First-principles data

Within r²SCAN+rVV10, rhombohedral CrZnF₆ (R3̄) is found to have a volume of the unit cell (hexagonal axes) of 274.8 Å³ and a number of formula units Z of 3.
orthorhombic Ga₂Sc₂YN₅ (Immm) was studied in DFT-PBEsol, where its unit-cell volume equals 226.2 Å³ and its number of formula units Z equals 2.
Within DFT (LDA), trigonal Zn₂GeTe₃ (P3m1) is found to have a conventional cell volume of 180.1 Å³ and a number of atoms in the cell of 6.
monoclinic Zn₃Ni₂Hf₂ (C2/m) was studied in PET-OMat-S (machine-learned potential), where its cell volume V equals 214.0 Å³ and its number of formula units Z equals 2.
Within DFT-r2SCAN, tetragonal Pt₅RhGe₂ (I422) is found to have a cell volume V (16 atoms) of 240.0 Å³.
Within DFT-r2SCAN, orthorhombic CrInFeS₄ (Imma) is found to have a unit cell volume (28 atoms) of 547.4 Å³.
orthorhombic SnTiSe₄ (Pmn2₁) was studied in optB88-vdW, where its unit cell volume equals 305.1 Å³ and its number of formula units Z equals 2.
tetragonal Ta₂Ba₃O₇ (I4/mmm) was studied in DFT-HSE06, where its unit cell volume (Z = 2) equals 358.8 Å³ and its volume per atom equals 14.95 Å³.